Crystal	Space group	Theory	AFQMC cohesive energy [eV atom⁻¹]	Correlation fraction of the cohesive energy (E_coh^corr/E_coh) [%]
CsRbO	P2/m	AFQMC on cohesion (with the RPA's size correction)	2.50	65